Computed values

DFT-r2SCAN gives rock-salt mercuric oxide a magnetization M of 0.00 μ_B/atom. r2SCAN+U gives NiGeTeO6 (P42nm) a magnetization M of 0.00 μ_B/atom. r2SCAN+U gives Ni4In2RhSbO12 (R3) (remark: the magnetic order is undecided) a magnetization M of 0.30 μ_B/atom. DFT-r2SCAN predicts that V12CoSn3 (Pmmm) has a magnetization M of 0.00 μ_B/atom. DFT-r2SCAN predicts that Ba5Rh2O9 (P321) has a magnetization M of 0.12 μ_B/atom. DFT-r2SCAN gives SmRuGe (P4/nmm) (remark: 4f moments left out) a magnetization M of 0.00 μ_B/atom. v2-sregTM predicts that Hf2VS2Se4 (P-3m1) has a magnetization M of 0.12 μ_B/atom. DFT-HSE06 predicts that wurtsalt ZnZrN2 has a magnetization M of 0.00 μ_B/atom. r2SCAN+U predicts that Ta2VO6 (C2/m) has a magnetization M of 0.00 μ_B/atom. DFT-r2SCAN gives Mn3Co5 (Cmmm) a magnetization M of 2.26 μ_B/atom. DFT-r2SCAN gives V6NiAs (Pm-3) a magnetization M of 0.41 μ_B/atom. DFT-HSE06 predicts that double perovskite barium magnesium tungstate has a magnetization M of 0.00 μ_B/atom. DFT-r2SCAN predicts that Pu3Cl3F5 (P-62m) has a magnetization M of 1.45 μ_B/atom. r2SCAN+SOC predicts that Fe2InSi (P4/mmm) (on the lattice of Fe2AlSi) has a magnetization M of 0.09 μ_B/atom. DFT-r2SCAN predicts that CaGd4O7 (C2/m) (remark: the magnetic order is undecided) has a magnetization M of 0.58 μ_B/atom. r2SCAN+rVV10 predicts that NbFePt2 (P4/mmm) has a magnetization M of 0.36 μ_B/atom.